formula & space group & functional & result \\
\hline
GaRhRuMn & R3m, No. 160 & DFT (PBEsol) & unit-cell volume (hexagonal axes) 157.5 Å³; number of formula units Z 3 \\
Ag3Mg2Sc3 & Immm, No. 71 & r2SCAN meta-GGA & volume of the conventional unit cell (Z = 2) 328.3 Å³ \\
CsNb6I11 & P6322 & r2SCAN+rVV10 & unit cell volume 1264 Å³; number of atoms in the cell 36 \\
ordered Ga0.5Al1.5O3 & R-3, No. 148 & DFT (PBEsol) & unit cell volume (hexagonal axes, 30 atoms) 283.3 Å³ \\
In2GaAs2Bi & Cm, No. 8 & PET-OMAD-S (machine-learned potential) & unit cell volume 348.8 Å³; number of atoms in the cell 12 \\
GaAlAsSb & P3m1 & PET-OMAD-S (machine-learned potential) & cell volume V 103.6 Å³; number of formula units Z 1; volume per atom 25.90 Å³ \\
Pd3Ag2 & Fmmm, No. 69 & r2SCAN meta-GGA & volume of the unit cell (Z = 4) 316.6 Å³ \\
Cu3Pd4La2 & C2/m, No. 12 & r2SCAN meta-GGA & volume of the unit cell (18 atoms) 319.1 Å³ \\
Y2CuSb4 & P-4m2 & r2SCAN+rVV10 & unit cell volume 174.9 Å³; number of atoms in the cell 7 \\
Al3GaP2As2 & Fmm2 & DFT-LDA & conventional cell volume 674.6 Å³; number of formula units Z 4; volume per atom 21.08 Å³ \\
Sn4TeSe3 & Pm-3m, No. 221 & PET-OMAD-S (machine-learned potential) & volume of the conventional unit cell 221.5 Å³; number of formula units Z 1 \\
BaAuIn2Ge & I4mm & r2SCAN meta-GGA & conventional cell volume 259.7 Å³; number of atoms in the cell 10 \\
GeSnSi2O8 & Immm & DFT (PBE) & volume of the unit cell 229.6 Å³; number of formula units Z 2 \\
AuPt6As & Fm-3m, No. 225 & DFT (PBEsol) & conventional cell volume (32 atoms) 493.5 Å³ \\
orthorhombic CuS & Cmcm & DFT (PBE) & unit cell volume (24 atoms) 412.3 Å³; volume per atom 17.18 Å³ \\
Mn3Cu2CsTe6 & C2/m, No. 12 & r2SCAN+rVV10 & conventional cell volume (Z = 2) 643.7 Å³ \\